Computed values

Task: estimate the SevenNet-l3i5+D3(BJ) (machine-learned potential) result for BaSrOS in R3m.
Answer: cell volume (hexagonal axes, Z = 3) 286.7 Å³

Q: What does HSE06 give for Cs1 H1 K1 Sb1 in P3m1?
A: The unit cell volume is 158.4 Å³ and the number of formula units Z is 1.

Q: What does r²SCAN give for wurtzite-derived orthorhombic zinc tin nitride in Pna2_1?
A: The conventional cell volume is 215.5 Å³ and the number of atoms in the cell is 16.

Q: What does PBEsol give for the Pt-Au-Mn compound Pt6AuMn in Fm-3m (remark: not the ground state)?
A: The conventional cell volume is 482.7 Å³, the number of formula units Z is 4 and the volume per atom is 15.08 Å³.